DFT results

crystal & symmetry & method & free-carrier plasma energy [eV] \\
\hline
CaPtGe & Pnma & r²SCAN, from the optical spectrum & 4.08 \\
LiHfSe2 & P-3m1 & r²SCAN+rVV10, from the optical spectrum & 4.33 \\